Calculations on a (110)-oriented AlTlFeH6 surface [C2/m] (different cut, spin-unpolarized) with r²SCAN+rVV10 (remark: perhaps lowered by a distortion) yield a surface energy γ of 0.4 J/m².

Calculations on a (11-20)-oriented Mn11V3Nb4 surface [P-3m1] with PBEsol yield a surface energy γ of 3.1 J/m².